DFT results

LiSrP [P63/mmc] / RPA on RPBE's orbitals, for r²SCAN's lowest face / RPA surface energy 0.78 J/m²